Simulation summary

1. BaBiBrCa (No. 166): r2SCAN volume of the unit cell (hexagonal axes) 956.3 Å³, number of formula units Z 6
2. CsNbF6 (R-3): r²SCAN0 volume of the unit cell (hexagonal axes) 432.5 Å³, number of atoms in the cell 24, volume per atom 18.02 Å³
3. Si8Ti4VZr3 (No. 25): revPBE volume of the unit cell (Z = 1) 259.8 Å³
4. Fe6GeTl (No. 123): HSE06 volume of the unit cell 113.0 Å³, number of atoms in the cell 8
5. Hg2S2Te3Zn3 (No. 44): HSE06 volume of the unit cell 549.5 Å³, number of formula units Z 2, volume per atom 27.47 Å³
6. FeS4Ti4 (No. 87): PBEsol volume of the unit cell 272.1 Å³, number of atoms in the cell 18
7. O4SiSn (No. 17): HSE06 volume of the unit cell 219.9 Å³, number of atoms in the cell 12
8. BiLiO3 (No. 148): r²SCAN+D4 volume of the unit cell (hexagonal axes) 367.8 Å³, number of formula units Z 6
9. Hg2O4S (No. 13): r²SCAN0 volume of the unit cell (Z = 2) 233.5 Å³, volume per atom 16.68 Å³
10. Ge7STe6 (R-3m): r2SCAN volume of the unit cell (hexagonal axes) 1071 Å³, number of formula units Z 3, volume per atom 25.49 Å³
11. In2LaPd4 (No. 139): r2SCAN volume of the unit cell 269.8 Å³, number of formula units Z 2, volume per atom 19.27 Å³
12. Lu2Se4Sr (No. 62): r²SCAN+rVV10 volume of the unit cell 740.0 Å³, number of atoms in the cell 28
13. NbSe4Y (No. 15): r2SCAN volume of the unit cell 597.7 Å³, number of atoms in the cell 24
14. Ag3Mn (No. 221): BLYP (remark: not the ground state) volume of the unit cell 74.30 Å³, number of atoms in the cell 4
15. MoZn3Zr4 (No. 123): r2SCAN volume of the unit cell (Z = 1) 148.4 Å³, volume per atom 18.55 Å³
16. GaIr2Y2 (No. 71): r2SCAN volume of the unit cell 201.0 Å³, number of formula units Z 2
17. ClNa: r2SCAN volume of the unit cell 174.3 Å³, number of formula units Z 4
18. O3S3V4 (No. 5): PET-OMat-S (machine-learned potential) volume of the unit cell 309.5 Å³, number of formula units Z 2
19. CrInO8V2 (No. 12): PBEsol volume of the unit cell 298.7 Å³, number of atoms in the cell 24, volume per atom 12.45 Å³
20. As2BGa2Sb (No. 156): SCAN volume of the unit cell (6 atoms) 127.1 Å³
21. CdP2Si (No. 122): rVV10 volume of the unit cell 350.4 Å³, number of atoms in the cell 16
22. CaGePtSi2 (No. 107): HSE06 volume of the unit cell (10 atoms) 182.7 Å³
23. Cu2LiSe4Ta (No. 111): vdW-DF-cx volume of the unit cell (8 atoms) 193.8 Å³, volume per atom 24.22 Å³
24. BInN2 (No. 115): PET-OMAD-S (machine-learned potential) volume of the unit cell (4 atoms) 39.71 Å³, volume per atom 9.927 Å³
25. Cl2KTl (No. 123): optB86b-vdW volume of the unit cell 107.9 Å³, number of formula units Z 1
26. P4Ru5Ti3 (No. 6): r2SCAN volume of the unit cell 161.8 Å³, number of atoms in the cell 12, volume per atom 13.48 Å³
27. In6O12Te (No. 148): PBEsol+U volume of the unit cell (hexagonal axes) 704.4 Å³, number of formula units Z 3
28. Ti3P (Pnma): r2SCAN volume of the unit cell (Z = 4) 247.8 Å³, volume per atom 15.49 Å³
29. Ca6SSe4 (No. 5): MACE-MPA-0+D3(BJ) (machine-learned potential) volume of the unit cell (Z = 2) 583.9 Å³, volume per atom 26.54 Å³
30. CaHN (No. 62): r2SCAN volume of the unit cell (12 atoms) 136.7 Å³
31. AlCl6Rh (No. 5): LDA volume of the unit cell 327.7 Å³, number of atoms in the cell 16
32. GeSi (No. 194): PET-MAD-S 1.6 (machine-learned potential) volume of the unit cell 70.96 Å³, number of formula units Z 2